Formula & Symmetry & Theory & Result \\
\hline
GdNiAl2 & Cmcm & r²SCAN & direction-averaged CLTE at 300 K (full QHA with r2SCAN) 9.9 ×10⁻⁶ K⁻¹; minimum eigenvalue of the thermal expansion tensor at T = 300 K calculated with r2SCAN 4.4 ×10⁻⁶ K⁻¹; largest principal value of the r²SCAN thermal expansion tensor at 300 K 12.3 ×10⁻⁶ K⁻¹ \\
Fr$_2$CsBiH$_2$F$_4$ & I4/mmm, no. 139 & PBEsol & ΔH$_f$ -1.68 eV/atom \\